Simulation summary

| crystal | space group | functional | result | observed |
|---|---|---|---|---|
| Ca$_5$Ti$_3$F$_{16}$ | F222, #22 | r2SCAN | density 3.56 g/cm³; energy above competing phases 32 meV/atom; cohesive energy 5.45 eV/atom | - |
| Co$_3$O$_2$(BO$_3$) | P2/m, #10 | r2SCAN+U | density 5.36 g/cm³; energy above competing phases 28 meV/atom | - |
| RbLiCrO4 | P63 | r2SCAN+rVV10 | density 3.10 g/cm³; energy above competing phases -5 meV/atom; cohesive energy 4.69 eV/atom | - |
| TmAgSe$_2$ | P2$_1$2$_1$2$_1$, #19 | r2SCAN | density 7.48 g/cm³; energy above competing phases 2 meV/atom | density 7.35 g/cm³ (orthorhombic, AgErSe2 type, X-ray density) |
| KCuTiSe3 | Cmcm | r2SCAN | density 4.70 g/cm³; energy above competing phases -23 meV/atom; cohesive energy 3.97 eV/atom | - |
| B2 CoGa | Pm-3m | PBE | density 8.90 g/cm³; energy above competing phases -54 meV/atom; cohesive energy 4.08 eV/atom; states at Fermi level 0.36 per eV per atom | - |
| Li$_3$Cu$_2$Si | P$\bar{3}$m1, #164 | r2SCAN+rVV10 | density 3.86 g/cm³; energy above competing phases 52 meV/atom; cohesive energy 3.14 eV/atom; states at Fermi level 0.26 per eV per atom | - |
| CsGeH3 | P21/m | r2SCAN | density 3.17 g/cm³; energy above competing phases -84 meV/atom; cohesive energy 2.53 eV/atom | - |
| CuFeGa$_2$Te$_4$ | P3m1, #156 | r2SCAN+rVV10 | density 5.74 g/cm³; cohesive energy 3.38 eV/atom; states at Fermi level 0.282 per eV per atom | - |
| CaCr$_2$Cl$_6$ | P$\bar{1}$, #2 | r2SCAN+rVV10 | density 2.72 g/cm³; cohesive energy 3.83 eV/atom | - |
| YFe4Ge2 | P42/mnm | r2SCAN | density 7.14 g/cm³; energy above competing phases 69 meV/atom; cohesive energy 4.64 eV/atom; states at Fermi level 0.51 per eV per atom | - |
| vacancy-ordered double perovskite Rb2TeBr6 | Fm-3m | r2SCAN+rVV10 | density 4.22 g/cm³; energy above competing phases -82 meV/atom; cohesive energy 2.64 eV/atom | - |
| LaRu$_2$P$_2$ | I4/mmm, #139 | r2SCAN | density 7.53 g/cm³; energy above competing phases -87 meV/atom; cohesive energy 5.81 eV/atom; states at Fermi level 0.54 per eV per atom | - |
| Cu$_3$AsS$_4$ | I$\bar{4}$2m, #121 | PBEsol | density 4.598 g/cm³; mean distance to the nearest neighbour 2.253 Å; lattice constant a 5.227 Å; lattice constant c 10.41 Å; mean distance from the As site to its 4 nearest neighbours 2.286 Å | density 4.478 g/cm³ (luzonite, X-ray density), a = 5.289, c = 10.44 Å (luzonite) |
| TlMnP$_3$O$_9$ | Pnma, #62 | r2SCAN | density 3.88 g/cm³; energy above competing phases -10 meV/atom; cohesive energy 5.14 eV/atom | - |
| Fe$_2$VO$_4$F$_2$ | P4$_2$/mnm, #136 | r2SCAN+U | density 4.63 g/cm³; energy above competing phases 67 meV/atom | - |
| half-Heusler TiIrSn | - | r2SCAN | density 10.14 g/cm³; cohesive energy 5.69 eV/atom; states at Fermi level 0.86 per eV per atom | - |
| K$_2$MgH$_4$ | I4/mmm, #139 | r2SCAN+rVV10 | density 1.65 g/cm³; energy above competing phases -5 meV/atom; cohesive energy 2.23 eV/atom | - |
| Cs$_3$Cr$_2$Cl$_7$F$_2$ | Cm, #8 | r2SCAN+U | density 3.36 g/cm³; energy above competing phases 38 meV/atom | - |
| SrBeGe | P6$_3$/mmc, #194 | r2SCAN | density 4.25 g/cm³; energy above competing phases 30 meV/atom; cohesive energy 3.61 eV/atom; states at Fermi level 0.20 per eV per atom | - |
| BaNH | I4mm | PBEsol | density 5.02 g/cm³ | - |
| Na$_2$AuH$_3$ | Immm, #71 | r2SCAN | density 4.97 g/cm³; energy above competing phases 100 meV/atom; cohesive energy 2.25 eV/atom; states at Fermi level 0.15 per eV per atom | - |
| NaLiZnBr$_4$ | I$\bar{4}$, #82 | r2SCAN+rVV10 | density 3.63 g/cm³; cohesive energy 2.89 eV/atom | - |
| Tl$_2$HfCl$_6$ | Fm$\bar{3}$m, #225 | r2SCAN | density 5.24 g/cm³; energy above competing phases -91 meV/atom; cohesive energy 3.82 eV/atom | density 5.25 g/cm³ |